Computed values

Formula & Symmetry & Method & Result \\
\hline
demicheleite-(Cl) (BiSCl) & Pnma & r2SCAN+rVV10 & unit cell volume (Z = 4) 308.6 Å³; volume per atom 25.72 Å³ \\
BaVO3 & Cmmm & HSE06 & unit cell volume (Z = 2) 118.5 Å³ \\
V$_{26}$Nb$_{26}$TiLuC$_{54}$ & P$\bar{3}$m1 & PBEsol & unit cell volume (Z = 1) 1076 Å³ \\
Hf$_2$ScKO$_6$ & Imm2 & r2SCAN-L & unit cell volume 253.5 Å³; number of atoms in the cell 20; volume per atom 12.67 Å³ \\
CuV$_4$Ge$_3$ & I4/mcm & LDA & unit cell volume (32 atoms) 411.5 Å³ \\
Ga$_5$AlSi$_6$P$_6$ & Cm & r2SCAN+D4 & unit cell volume 721.6 Å³; number of formula units Z 2; volume per atom 20.04 Å³ \\
Nb$_2$CdHgO$_7$ & Ima2 & r2SCAN & unit cell volume 572.9 Å³; number of formula units Z 4 \\
InNiMg$_4$ & C2/c & r2SCAN & unit cell volume 488.4 Å³; number of atoms in the cell 24 \\
InLa$_2$SrO & P4/mmm & r2SCAN+rVV10 & unit cell volume (Z = 1) 131.8 Å³; volume per atom 26.36 Å³ \\
TiB & I4$_1$/amd & optPBE-vdW & unit cell volume 171.1 Å³; number of formula units Z 8; volume per atom 10.69 Å³ \\
Hg$_3$SnSe$_4$ & Pmn2$_1$ & HSE06 & unit cell volume (16 atoms) 502.5 Å³; volume per atom 31.40 Å³ \\
BiMgK & P4/nmm & SevenNet-0 (machine-learned potential) & unit cell volume (Z = 2) 211.8 Å³ \\
AlNaSi & P4/nmm & LDA & unit cell volume 119.0 Å³; number of formula units Z 2 \\
Co$_7$CdSr$_{16}$Te$_8$O$_{48}$ & P$\bar{1}$ & r2SCAN+U & unit cell volume (Z = 1) 1022 Å³; volume per atom 12.78 Å³ \\
TiPt & R$\bar{3}$m & PBEsol & unit cell volume (hexagonal axes) 91.94 Å³; number of atoms in the cell 6 \\
Ga2PAs & P3m1 & PBEsol & unit cell volume 87.09 Å³; number of formula units Z 1 \\
PtGeTe & Pca2$_1$ & rev-vdW-DF2 & unit cell volume 260.0 Å³; number of atoms in the cell 12 \\
SnAgSb & P3m1 & r2SCAN+rVV10 & unit cell volume 74.85 Å³; number of formula units Z 1 \\
Ni$_2$PdRuSi$_2$ & P4mm & SCAN & unit cell volume (Z = 1) 72.25 Å³ \\
HfV3O8 & P-4m2 & PW91 & unit cell volume 141.9 Å³; number of formula units Z 1; volume per atom 11.82 Å³ \\
Mo$_2$TaTi & Cmcm & r2SCAN & unit cell volume (16 atoms) 259.3 Å³ \\
GaPtNb & F$\bar{4}$3m & LDA & unit cell volume 210.4 Å³; number of formula units Z 4 \\
RuCr$_4$ & I4/m & r2SCAN & unit cell volume 117.7 Å³; number of formula units Z 2 \\
CH$_3$Cl & Cmc2$_1$ & rVV10 & unit cell volume 221.8 Å³; number of atoms in the cell 20 \\
wurtzite HgSe & - & PBEsol & unit cell volume (Z = 2) 116.4 Å³ \\
W$_9$TeO$_{30}$ & P2$_1$ & HSE06 & unit cell volume (Z = 2) 1088 Å³; volume per atom 13.60 Å³ \\
Al$_3$NAs$_2$ & I$\bar{4}$m2 & PBEsol & unit cell volume (Z = 2) 212.3 Å³; volume per atom 17.70 Å³ \\
CoThGe$_3$ & I4mm & r2SCAN & unit cell volume (Z = 2) 181.8 Å³; volume per atom 18.18 Å³ \\
AlLiGeSiN$_4$ & Pc & r2SCAN & unit cell volume 163.8 Å³; number of formula units Z 2 \\
RbIO$_3$ & R3m & r2SCAN & unit cell volume (hexagonal axes) 280.9 Å³; number of formula units Z 3; volume per atom 18.73 Å³ \\
cubic LaTiO3 & Pm-3m & r2SCAN & unit cell volume 60.85 Å³; number of formula units Z 1; volume per atom 12.17 Å³ \\
Zr2Fe & I4/mcm & PBEsol & unit cell volume (12 atoms) 215.5 Å³; volume per atom 17.96 Å³ \\